Computed values

[r2SCAN] Pa3Ru2RhGa3 (P-62m): reflectance (450 nm) = 52 %, reflectance (550 nm) = 51 %, reflectance (633 nm) = 53 %, reflectance (650 nm) = 54 %